DFT results

orthorhombic Eu₃Mn₂CmO₈ (Amm2, No. 38) | r²SCAN+U | volume of the conventional unit cell (28 atoms): 363.4 Å³ | volume per atom: 12.98 Å³
orthorhombic Pt₆Pd₅Fe (Cmmm, No. 65) | r²SCAN | unit-cell volume (24 atoms): 357.8 Å³
triclinic WBa₂O₅ (P1, No. 1) | HSE06 | conventional cell volume: 627.5 Å³ | number of atoms in the cell: 32
cubic SrBa₂SO₆ (Fm-3m, No. 225) | SCAN+rVV10 | unit-cell volume: 542.3 Å³ | number of atoms in the cell: 40